Computed values

We ran DFT (PBEsol) on TaPV₂O₁₀ in No. 75 and found that its volume of the unit cell is 165.7 Å³, its number of formula units Z is 1 and its volume per atom is 11.84 Å³. When CrSi2-type TaGe₂ is calculated with r2SCAN meta-GGA, the cell volume V (Z = 3) is 144.3 Å³.